We ran r²SCAN on Y3Rh2Sn4 intermetallic in C2/m, no. 12 and found that its interband part of Im ε(ω) at a photon energy of 0.5 eV is 52, its interband part of Im ε(ω) at a photon energy of 0.75 eV is 36, its interband part of Im ε(ω) at a photon energy of 1 eV is 25, its interband part of Im ε(ω) at a photon energy of 1.25 eV is 20, its interband part of Im ε(ω) at a photon energy of 1.5 eV is 20 and its interband part of Im ε(ω) at a photon energy of 2 eV is 18.
When hafnium copper phosphide (Hf4CuP) in P4/mcc, no. 124 is calculated with r²SCAN, the interband part of Im ε(ω) at a photon energy of 0.5 eV is 62, the interband part of Im ε(ω) at a photon energy of 0.75 eV is 57, the interband part of Im ε(ω) at a photon energy of 1 eV is 46, the interband part of Im ε(ω) at a photon energy of 1.25 eV is 31, the interband part of Im ε(ω) at a photon energy of 1.5 eV is 23 and the interband part of Im ε(ω) at a photon energy of 2 eV is 18.
We ran r²SCAN on VNi2Rh in Pmmn and found that its interband part of Im ε(ω) at a photon energy of 3 eV is 22 and its interband part of Im ε(ω) at a photon energy of 5 eV is 7.2.
When scandium platinum silicide (Sc3Pt2Si4) in C2/m, no. 12 is calculated with r²SCAN, the interband part of Im ε(ω) at a photon energy of 3 eV is 13 and the interband part of Im ε(ω) at a photon energy of 5 eV is 10.